Simulation summary

Q: What does SevenNet-0 (machine-learned potential) give for potassium bifluoride in No. 166?
A: The conventional cell volume (hexagonal axes) is 214.4 Å³, the number of atoms in the cell is 12 and the volume per atom is 17.86 Å³.

Q: What does GGA-PBE give for lithium lanthanum dysprosium sulfide (LiLa2DyS5) in No. 36?
A: The cell volume V is 810.4 Å³ and the number of formula units Z is 4.

Q: What does r²SCAN give for the Mg-Zr-Al compound Mg16ZrAl12 in No. 160?
A: The conventional cell volume (hexagonal axes, Z = 3) is 1698 Å³.

Task: estimate the r²SCAN result for the Pt-Pd-Ni compound PtPdNi2 in No. 166.
Answer: unit-cell volume (hexagonal axes, Z = 3) 159.3 Å³ and volume per atom 13.27 Å³

Q: What does r2SCAN+SOC give for NbPd6Sn in P4/mmm?
A: The unit cell volume is 125.3 Å³, the number of formula units Z is 1 and the volume per atom is 15.67 Å³.

Q: What does GGA-PBEsol give for GeHfSiZr3 in No. 5?
A: The cell volume is 227.8 Å³ and the number of atoms in the cell is 12.

Q: What does GGA-PBEsol give for ordered chalcopyrite zinc tin phosphide?
A: The cell volume V is 356.3 Å³ and the number of atoms in the cell is 16.

Q: What does PBE+D3(BJ) give for indium monosulfide in No. 194?
A: The unit-cell volume (Z = 4) is 210.9 Å³.

Q: What does r2SCANh give for bismuth zirconium oxide (BiZrO4) in No. 2?
A: The unit cell volume (24 atoms) is 315.6 Å³.

Q: What does r²SCAN give for magnesium copper oxide (MgCuO2) in No. 67?
A: The unit cell volume (Z = 4) is 149.8 Å³ and the volume per atom is 9.365 Å³.

Q: What does GGA-PBEsol give for lead niobium oxide (PbNbO3) in No. 221?
A: The unit-cell volume (5 atoms) is 66.83 Å³ and the volume per atom is 13.37 Å³.

Task: estimate the r²SCAN result for sodium tantalum niobium oxide (Na2TaNbO4) in No. 187.
Answer: unit-cell volume 86.64 Å³ and number of formula units Z 1

Task: estimate the r2SCAN+rVV10 result for K2H2S3O11 in C2.
Answer: unit cell volume (Z = 2) 518.4 Å³ and volume per atom 14.40 Å³

Task: estimate the GFN1-xTB (tight binding) result for ordered Sn0.125Si0.875 in No. 6.
Answer: unit cell volume 183.7 Å³, number of atoms in the cell 8 and volume per atom 22.97 Å³

Q: What does GGA-PBEsol give for nickel platinum silicide (NiPt3Si4) in No. 6?
A: The conventional cell volume is 113.1 Å³ and the number of atoms in the cell is 8.

Task: estimate the r2SCAN+rVV10 result for Co(OH)2 in P212121.
Answer: unit cell volume 200.2 Å³ and number of formula units Z 4

Task: estimate the r²SCAN result for As2In6P3Sb in No. 8.
Answer: unit cell volume 674.4 Å³ and number of atoms in the cell 24

Task: estimate the LDA result for MgSnO3 in Pm-3m.
Answer: volume of the unit cell 63.22 Å³ and number of atoms in the cell 5

Task: estimate the GGA-PBEsol result for sodium lithium calcium chloride (NaLiCa2Cl6) in No. 146.
Answer: unit cell volume (hexagonal axes, 30 atoms) 727.7 Å³

Q: What does GGA-PBE give for ZnGeHf2P4 in I-4?
A: The cell volume V (Z = 2) is 378.6 Å³.

Q: What does MS2 give for strontium calcium tungsten oxide (Sr2CaWO6) in No. 14?
A: The volume of the unit cell is 276.6 Å³, the number of atoms in the cell is 20 and the volume per atom is 13.83 Å³.

Task: estimate the rVV10 result for C20H17N3O3 in No. 1.
Answer: cell volume V 409.8 Å³ and number of formula units Z 1

Q: What does r²SCAN give for GeO8Pb2Si in No. 35?
A: The volume of the unit cell is 265.1 Å³, the number of formula units Z is 2 and the volume per atom is 11.05 Å³.

Q: What does rVV10 give for BiSb3Se6 in No. 6?
A: The unit cell volume (10 atoms) is 287.0 Å³ and the volume per atom is 28.70 Å³.

Task: estimate the RPBE result for Ga2BC2 in I4/mmm.
Answer: unit cell volume (Z = 2) 116.2 Å³

Task: estimate the r²SCAN result for Sc7Sn3N2 in Cmmm.
Answer: unit cell volume (24 atoms) 446.6 Å³

Q: What does r²SCAN give for CeSn3 in Pm-3m?
A: The conventional cell volume (4 atoms) is 106.3 Å³.

Q: What does GGA-PBE give for MnO in I-4m2?
A: The unit cell volume is 50.64 Å³ and the number of atoms in the cell is 4.

Q: What does MACE-MPA-0 (machine-learned potential) give for GaN2OP in No. 8?
A: The cell volume V (20 atoms) is 244.4 Å³ and the volume per atom is 12.22 Å³.

Task: estimate the PET-MAD-S 1.6 (machine-learned potential) result for ScIn3S6 in R3.
Answer: unit cell volume (hexagonal axes, Z = 3) 661.7 Å³

Task: estimate the HSE result for CsCdP in P-6m2.
Answer: unit cell volume 98.55 Å³ and number of formula units Z 1

Task: estimate the r²SCAN result for Ta2NiSi2 in Immm.
Answer: volume of the conventional unit cell (Z = 2) 139.3 Å³